Calculated properties

Calculations on La2NiVO6 [R-3] (at 1.5 GPa) with r2SCAN yield a net magnetic moment μ of 0.10 μB per atom.

Calculations on SmSe2S [Cmcm] with r²SCAN+rVV10 (remark: 4f moments left out) yield a net magnetic moment μ of 0.00 μB per atom.